First-principles data

Crystal & Symmetry & Functional & Result & experiment \\
\hline
RhRuSe$_{4}$ & P2$_{1}$/c, monoclinic & r²SCAN & energy above the ground-state hull 38 meV/atom; atomisation energy per atom 4.12 eV per atom; total density of states (TDOS) at E$_{F}$ 0.55 per eV per atom; unrenormalized Sommerfeld coefficient γ$_{0}$ 7.80 mJ/(mol K²); crystallographic density D$_{x}$ 7.97 g/cm³ & - \\
Sr$_{2}$Ag$_{4}$SbAs$_{3}$ & P$\bar{4}$m2, tetragonal & r²SCAN & energy above the ground-state hull 62 meV/atom; atomisation energy per atom 3.12 eV per atom; total density of states (TDOS) at E$_{F}$ 0.25 per eV per atom; unrenormalized Sommerfeld coefficient γ$_{0}$ 5.8 mJ/(mol K²); crystallographic density D$_{x}$ 6.82 g/cm³; ΔE$_{f}$ with SOC -0.500 eV per atom & - \\
Pd$_{2}$ZnIn$_{4}$ & R$\bar{3}$m, rhombohedral & r²SCAN & energy above the ground-state hull 79 meV/atom; atomisation energy per atom 3.11 eV per atom; total density of states (TDOS) at E$_{F}$ 0.39 per eV per atom; unrenormalized Sommerfeld coefficient γ$_{0}$ 6.44 mJ/(mol K²); crystallographic density D$_{x}$ 8.19 g/cm³ & - \\
Co$_{2}$AlB$_{2}$ & Cmmm, orthorhombic & r²SCAN & energy above the ground-state hull 69 meV/atom; atomisation energy per atom 5.35 eV per atom; total density of states (TDOS) at E$_{F}$ 0.36 per eV per atom; unrenormalized Sommerfeld coefficient γ$_{0}$ 4.20 mJ/(mol K²); crystallographic density D$_{x}$ 6.25 g/cm³ & - \\
Sr$_{4}$Cu$_{3}$Zn & Pmm2, orthorhombic & r²SCAN & energy above the ground-state hull 34 meV/atom; atomisation energy per atom 2.62 eV per atom; total density of states (TDOS) at E$_{F}$ 0.60 per eV per atom; unrenormalized Sommerfeld coefficient γ$_{0}$ 11.28 mJ/(mol K²); crystallographic density D$_{x}$ 4.33 g/cm³ & - \\
Pt$_{2}$CdGe & Pmmn, orthorhombic & r²SCAN & energy above the ground-state hull 0.0 meV/atom; atomisation energy per atom 4.54 eV per atom; total density of states (TDOS) at E$_{F}$ 0.28 per eV per atom; unrenormalized Sommerfeld coefficient γ$_{0}$ 2.60 mJ/(mol K²); crystallographic density D$_{x}$ 13.01 g/cm³; ΔE$_{f}$ with SOC -0.431 eV per atom & - \\
Ca$_{2}$FeRhO$_{6}$ & P$\bar{1}$, triclinic & r²SCAN & energy above the ground-state hull 55 meV/atom; atomisation energy per atom 5.17 eV per atom; total density of states (TDOS) at E$_{F}$ 0.30 per eV per atom; unrenormalized Sommerfeld coefficient γ$_{0}$ 7.0 mJ/(mol K²); crystallographic density D$_{x}$ 5.01 g/cm³ & - \\
HfTeS & Aem2, orthorhombic & r2SCAN+rVV10 & energy above the ground-state hull 28 meV/atom; atomisation energy per atom 5.45 eV per atom; total density of states (TDOS) at E$_{F}$ 0.03 per eV per atom; unrenormalized Sommerfeld coefficient γ$_{0}$ 0.21 mJ/(mol K²); crystallographic density D$_{x}$ 6.89 g/cm³; ΔE$_{f}$ with SOC -1.362 eV per atom & - \\
rhodium monoarsenide (RhAs) & Pnma, orthorhombic & r²SCAN & energy above the ground-state hull 23 meV/atom; atomisation energy per atom 4.68 eV per atom; total density of states (TDOS) at E$_{F}$ 0.43 per eV per atom; unrenormalized Sommerfeld coefficient γ$_{0}$ 2.02 mJ/(mol K²); crystallographic density D$_{x}$ 9.46 g/cm³ & density = 9.72 g/cm³ (cherepanovite, natural mineral with minor Ru, Pt, Ni, calculated from X-ray cell) \\
TiPtSi & P$\bar{6}$2m, hexagonal & r²SCAN & energy above the ground-state hull 45 meV/atom; atomisation energy per atom 6.03 eV per atom; total density of states (TDOS) at E$_{F}$ 0.35 per eV per atom; unrenormalized Sommerfeld coefficient γ$_{0}$ 2.49 mJ/(mol K²); crystallographic density D$_{x}$ 10.13 g/cm³; ΔE$_{f}$ with SOC -1.017 eV per atom & - \\
BaCrSe$_{2}$ & P4/nmm, tetragonal & r2SCAN+rVV10 & energy above the ground-state hull 35 meV/atom; atomisation energy per atom 4.37 eV per atom; total density of states (TDOS) at E$_{F}$ 0.06 per eV per atom; unrenormalized Sommerfeld coefficient γ$_{0}$ 0.56 mJ/(mol K²); crystallographic density D$_{x}$ 5.30 g/cm³ & - \\
Y4Ag2InAl & R-3m & r²SCAN & energy above the ground-state hull 13 meV/atom; atomisation energy per atom 3.97 eV per atom; total density of states (TDOS) at E$_{F}$ 0.60 per eV per atom; unrenormalized Sommerfeld coefficient γ$_{0}$ 11.20 mJ/(mol K²); crystallographic density D$_{x}$ 5.98 g/cm³ & - \\
Fr2MoI6 & Fm-3m & r2SCAN+U+rVV10 & energy above the ground-state hull 50 meV/atom; total density of states (TDOS) at E$_{F}$ 1.26 per eV per atom; unrenormalized Sommerfeld coefficient γ$_{0}$ 26.73 mJ/(mol K²); crystallographic density D$_{x}$ 5.69 g/cm³; ΔE$_{f}$ with SOC -0.996 eV per atom & - \\
Rb3Mn4F12 & Im-3m & r2SCAN+U & energy above the ground-state hull 14 meV/atom; total density of states (TDOS) at E$_{F}$ 0.15 per eV per atom; unrenormalized Sommerfeld coefficient γ$_{0}$ 6.8 mJ/(mol K²); crystallographic density D$_{x}$ 4.08 g/cm³ & - \\
Pd2PrSi2 & I4/mmm & r²SCAN & energy above the ground-state hull 0.0 meV/atom; total density of states (TDOS) at E$_{F}$ 0.43 per eV per atom; unrenormalized Sommerfeld coefficient γ$_{0}$ 5.00 mJ/(mol K²); crystallographic density D$_{x}$ 7.61 g/cm³ & - \\
MnFeSi & P$\bar{6}$2m, hexagonal & r²SCAN & energy above the ground-state hull 12 meV/atom; atomisation energy per atom 4.53 eV per atom; total density of states (TDOS) at E$_{F}$ 0.52 per eV per atom; unrenormalized Sommerfeld coefficient γ$_{0}$ 3.66 mJ/(mol K²); crystallographic density D$_{x}$ 6.36 g/cm³ & - \\